## TaVIr$_2$ in P4/mmm, #123
r2SCAN results
mean atomic spin moment of vanadium including its induced spin density: 1.61 Bohr magnetons

## VNi$_5$Ga$_4$ in P4/mmm, #123
r2SCAN results
mean atomic spin moment of vanadium including its induced spin density: 2.13 Bohr magnetons

## Na3Fe2Se4 in Pnma
r2SCAN results
mean atomic spin moment of iron including its induced spin density: 4.19 Bohr magnetons

## TaCrGa in Imma, #74
r2SCAN results
remark: The state that began with all its spins parallel has moments of quite other sizes, and lies 153 meV per spin above this order in r2SCAN, which is far less than in the model. So its spins don't follow the model, and none of these values can be relied on
mean atomic spin moment of chromium including its induced spin density: 2.08 Bohr magnetons

## K2MnF5 in C2/c
r²SCAN+U results
mean atomic spin moment of manganese including its induced spin density: 4 Bohr magnetons

## Ti$_4$Nb$_3$Sn in P4/mmm, #123
r2SCAN results
remark: The state that began with all its spins parallel has lost its moments, and lies 31 meV per spin above this order in r2SCAN, which is far less than parallel spins do in the model. So its spins don't follow the model, and none of these values can be relied on
mean atomic spin moment of titanium including its induced spin density: 1.13 Bohr magnetons

## RhPd3Pt2 in P4/mmm
r2SCAN results
mean atomic spin moment of rhodium including its induced spin density: 1.14 Bohr magnetons

## TaCoP in Pnma
r2SCAN results
mean atomic spin moment of cobalt including its induced spin density: 0.73 Bohr magnetons

## NaLiIrCl6 in P-31c
r2SCAN results
mean atomic spin moment of iridium including its induced spin density: 0.99 Bohr magnetons

## Zr3Mn2Cu in P4/mmm
r2SCAN results
mean atomic spin moment of manganese including its induced spin density: 2.34 Bohr magnetons

## KNa4Ag3F12 in Im-3
r2SCAN results
mean atomic spin moment of silver including its induced spin density: 0.66 Bohr magnetons

## Sc$_6$FeS$_2$ in P$\bar{6}$2m, #189
r2SCAN results
mean atomic spin moment of iron including its induced spin density: 1.73 Bohr magnetons

## CsCuScS$_3$ in Cmcm, #63
r2SCAN results
mean atomic spin moment of copper including its induced spin density: 0.77 Bohr magnetons

## TlNi(BO$_3$)$_2$ in R$\bar{3}$, #148
r²SCAN+U results
mean atomic spin moment of nickel including its induced spin density: 1 Bohr magnetons

## Na$_4$IrO$_4$ in I4/m, #87
r2SCAN results
mean atomic spin moment of iridium including its induced spin density: 3 Bohr magnetons

## Sr$_2$CoN in P4/mmm, #123
r2SCAN results
mean atomic spin moment of cobalt including its induced spin density: 0.98 Bohr magnetons